BEEF-vdW predicts that HfNbVN$_3$ (P312) has a unit cell volume of 129.8 Å³, a number of formula units Z of 2 and a volume per atom of 10.81 Å³.
r2SCAN predicts that Sc2HfRh (Cmcm) has a unit cell volume of 332.5 Å³, a number of formula units Z of 4 and a volume per atom of 20.78 Å³.
SCC-DFTB (tight binding) gives Ag a unit cell volume of 77.04 Å³ and a number of atoms in the cell of 4.
r2SCAN predicts that CuNi$_2$InS$_4$ (I$\bar{4}$2m) has a unit cell volume of 300.6 Å³, a number of formula units Z of 2 and a volume per atom of 18.79 Å³.
HSE06 gives Cu$_2$GeSe$_2$S (Imm2) a unit cell volume of 248.2 Å³ and a number of formula units Z of 2.
r2SCAN gives Dy$_2$Nb$_3$Si$_4$ (Pnma) a unit cell volume of 648.4 Å³ and a number of formula units Z of 4.
LDA predicts that rock-salt InP (Fm$\bar{3}$m) has a unit cell volume (8 atoms) of 160.0 Å³ and a volume per atom of 20.00 Å³.
HSE06 gives Rb$_3$K$_3$OS$_2$ (Fmm2) a unit cell volume of 1071 Å³, a number of atoms in the cell of 36 and a volume per atom of 29.76 Å³.